Simulation summary

Crystal  Space group  Case  Theory  Remark  Result  measured
HfTiAl₆  P4/mmm, #123  -  r2SCAN  -  basal-plane ρe-ph at 300 K 10.19 μΩ·cm; phonon-limited resistivity along the c axis at 300 K 10.38 μΩ·cm; dimensionless electron–phonon coupling λel-ph 0.363; mean free path le of conduction electrons at 300 K 9.657 nm  -
AuCu₃  P6₃/mmc, #194  -  r2SCAN  -  basal-plane ρe-ph at 300 K 4.260 μΩ·cm; phonon-limited resistivity along the c axis at 300 K 2.908 μΩ·cm; dimensionless electron–phonon coupling λel-ph 0.199; mean free path le of conduction electrons at 300 K 25.00 nm  AuCu3 (Pm-3m): resistivity 4.6 μΩ cm (ordered, slow cooled from 400 C, before irradiation); AuCu3 (ordered L1_2, Pm-3m): resistivity 2.9 μΩ cm (298 K, phonon part only, residual resistivity subtracted); AuCu3 (ordered, Pm-3m): electron–phonon coupling constant 0.13 (4.2 K, ordered (annealed) alloy, point-contact lambda derived from spectra, point-contact spectroscopy)
Y₃Ir₂Pd  P4/mmm, #123  -  r2SCAN  doubtful  basal-plane ρe-ph at 300 K 13.50 μΩ·cm; dimensionless electron–phonon coupling λel-ph 0.207  -
W₂CuNi  P4/mmm, #123  -  r2SCAN  -  basal-plane ρe-ph at 300 K 18.16 μΩ·cm; phonon-limited resistivity along the c axis at 300 K 28.47 μΩ·cm; dimensionless electron–phonon coupling λel-ph 0.672; mean free path le of conduction electrons at 300 K 5.067 nm  -
PtIn₂  I4/mcm, #140  -  PBEsol  -  basal-plane ρe-ph at 300 K 10.26 μΩ·cm; phonon-limited resistivity along the c axis at 300 K 17.44 μΩ·cm; dimensionless electron–phonon coupling λel-ph 0.473; mean free path le of conduction electrons at 300 K 10.10 nm  -
TaTiN2  P321  on the lattice of TaMoN2  r2SCAN  -  basal-plane ρe-ph at 300 K 49.95 μΩ·cm; phonon-limited resistivity along the c axis at 300 K 47.58 μΩ·cm; dimensionless electron–phonon coupling λel-ph 0.422; mean free path le of conduction electrons at 300 K 5.046 nm  -
Be₂Ru  P6₃/mmc, #194  -  r2SCAN  -  basal-plane ρe-ph at 300 K 42.92 μΩ·cm; phonon-limited resistivity along the c axis at 300 K 39.67 μΩ·cm; dimensionless electron–phonon coupling λel-ph 0.625; mean free path le of conduction electrons at 300 K 2.965 nm  -
ScAlSi  I4/mmm, #139  on the lattice of ScAlGe  PBEsol  -  basal-plane ρe-ph at 300 K 23.51 μΩ·cm; phonon-limited resistivity along the c axis at 300 K 24.05 μΩ·cm; dimensionless electron–phonon coupling λel-ph 0.378; mean free path le of conduction electrons at 300 K 6.832 nm  -
Hf4InGeN2  P-6m2  on the lattice of Hf4InSnN2  PBEsol  -  basal-plane ρe-ph at 300 K 23.57 μΩ·cm; phonon-limited resistivity along the c axis at 300 K 50.92 μΩ·cm; dimensionless electron–phonon coupling λel-ph 0.460; mean free path le of conduction electrons at 300 K 5.760 nm  -
LaRuCoAs₂  I4̄m2, #119  on the lattice of SrRuCoAs2  PBEsol  -  basal-plane ρe-ph at 300 K 54.96 μΩ·cm; phonon-limited resistivity along the c axis at 300 K 28.23 μΩ·cm; dimensionless electron–phonon coupling λel-ph 0.430; mean free path le of conduction electrons at 300 K 4.508 nm  -
MoCu₂  I4/mmm, #139  on the lattice of NbCu2  PBEsol  -  basal-plane ρe-ph at 300 K 12.08 μΩ·cm; phonon-limited resistivity along the c axis at 300 K 24.81 μΩ·cm; dimensionless electron–phonon coupling λel-ph 0.513; mean free path le of conduction electrons at 300 K 5.777 nm  -